Computed values

| formula | symmetry | system | functional | result |
|---|---|---|---|---|
| Cd3ZnS4 | I-42m | (102) surface | r2SCAN | valence band maximum below the vacuum level 6.3 eV |
| orthorhombic CsMgN2H3 | #62 | - | r2SCAN | principal EFG component Vzz at the Cs site -12.4 ×10²¹ V/m²; Cs quadrupolar asymmetry parameter ηQ 0.11; Cs quadrupolar coupling constant CQ (absolute value) 1.02 MHz; Cs NQR frequency ν_NQR (highest line) 0.219 MHz; principal EFG component Vzz at the Mg site 1.41 ×10²¹ V/m²; Mg quadrupolar asymmetry parameter ηQ 0.44 |